When Zr3Ga2N (zirconium gallium nitride) (P4_132) is calculated with r²SCAN (remark: the magnetic order is undecided), the largest atomic moment is 0.08 μB, the magnetisation is 0.07 T and the size of the spin polarisation at Fermi level is 25 %.

When RbNa3Tl2I6 (C2/m) is calculated with r²SCAN+rVV10, the energy of formation is -1.2 eV per atom.